Computed values

In3BaGe2 in C2/m
functional: r2SCAN
energy above hull (E_hull): 118 meV per atom
crystal binding energy relative to isolated atoms: 3.11 eV atom⁻¹
DOS(EF): 0.28 per eV per atom
γ_bare: 3.96 mJ/(mol K²)
volumetric mass density: 6.30 g/cc